DFT results

r2SCAN gives Sc2AlGaW2O12 (space group P-3) a softest optical mode frequency at q = 0 (negative if unstable) of 57.76 cm⁻¹, a relative permittivity ε_r (electronic contribution, averaged over directions) of 5.035, a directionally averaged long-wavelength refractive index of 2.244 and an optical birefringence (extraordinary minus ordinary) of -0.210.
r2SCAN gives Li3Au3Zn2 (space group Immm) a worst-axis ρ_0λ of 14.7 ×10⁻¹⁶ Ω m².
HSE06 with spin–orbit coupling predicts that p-type conduction in cesium hexafluoroaurate(V) (space group R-3) (remark: The holes are so heavy that they may hop rather than move in bands, which the calculation assumes) has a maximum PF/τ at 300 K of 4.4 ×10¹⁰ W/(m K² s), a maximum PF/τ at 600 K of 3.7 ×10¹⁰ W/(m K² s) and a maximum PF/τ at 900 K of 3.1 ×10¹⁰ W/(m K² s).
r²SCAN+rVV10 predicts that Bi3InSe6 (space group R3m) has an effective mass of conduction electrons within the a–b plane of 0.15 m_0 and an electron effective mass along c of 0.59 m_0.
r²SCAN shifted to the HSE06 gap with spin–orbit coupling gives LiAcBiH (space group P3m1) a calculated blueshift of the absorption onset from the bandgap of 0.41 eV, a direct-transition absorption onset at α = 10 × 10⁴ cm⁻¹ of 2.08 eV, a direct contribution to the absorption coefficient at 589 nm of 13 per μm and a photovoltaic efficiency limit of a 0.5 μm film from direct optical transitions of 22.7 %.
r²SCAN+rVV10 gives the 121Sb Mössbauer spectrum of Hf3SbS8 (space group R-3m) a Sb isomer shift relative to InSb of -2.82 mm/s, an eQV_zz(Sb) of 1.54 mm/s, a V_zz at the Sb nucleus of -3.51 ×10²¹ V/m² and an EFG asymmetry (Sb) of 0.00.
r²SCAN+rVV10 predicts that Y3Ag3HfTe8 (space group R-3m) has an electron DOS effective mass of 0.91 m_0, an effective DOS N_c (T = 300 K) of 2.2e+19 cm⁻³, an energy separation to the next conduction band of 0.00 eV, an effective mass of a hole (m*_h) of 0.31 m_0, a valence-band density-of-states effective mass of 0.67 m_0 and a valence band effective density of states N_v at 300 K of 1.4e+19 cm⁻³.
PBEsol gives Mg4SeTe3 (space group R3m) (-1.6% biaxial strain parallel to (0001)) a softest optical mode frequency at q = 0 (negative if unstable) of 27.17 cm⁻¹, a relative permittivity ε_r (electronic contribution, averaged over directions) of 5.481, a directionally averaged long-wavelength refractive index of 2.341 and an optical birefringence (extraordinary minus ordinary) of 0.005.